[DFT-r2SCAN] mazorite (Ba3(PO4)2): magnetic moment = 0.00 μB per formula unit
[DFT-r2SCAN] half-Heusler TiIrAs [F-43m]: magnetic moment = 0.00 μB per formula unit
[r2SCAN+U] CuCoP2O7 [P1]: magnetic moment = 0.00 μB per formula unit
[DFT-r2SCAN] Sr3AuPO2 [P-3]: magnetic moment = 0.00 μB per formula unit
[r2SCAN+U] LiMnPO4·H2O [Pna21]: magnetic moment = 0.00 μB per formula unit
[r2SCANh] Zn2SnSiAs4 [I-4]: magnetic moment = 0.00 μB per formula unit
[r2SCAN+rVV10] InSbSiSe5 [Pc]: magnetic moment = 0.00 μB per formula unit
[DFT-r2SCAN] LaRu3Si2 [P6/mmm]: magnetic moment = 0.00 μB per formula unit
[r2SCAN+U] CsMnBr4 [C2221] (remark: the magnetic order is undecided): magnetic moment = 4.00 μB per formula unit
[AM05] Ti2Ag3 [I4/mmm] (remark: another spin order may be lower): magnetic moment = 1.26 μB per formula unit
[DFT-r2SCAN] RbLiHfF6 [F-43m]: magnetic moment = 0.00 μB per formula unit
[DFT-r2SCAN] CsK3Au3 [P63/m]: magnetic moment = 0.00 μB per formula unit
[DFT-PBEsol] PtCo3Al4 [Im-3m] (remark: another spin order may be lower): magnetic moment = 1.26 μB per formula unit
[DFT-r2SCAN] MnRu2 [Cmcm]: magnetic moment = 0.00 μB per formula unit
[r2SCAN+rVV10] Hf4AlC2 [P63/mmc]: magnetic moment = 0.00 μB per formula unit
[DFT (LDA)] RbBiV2O6 [I-42m] (remark: another spin order may be lower): magnetic moment = 0.62 μB per formula unit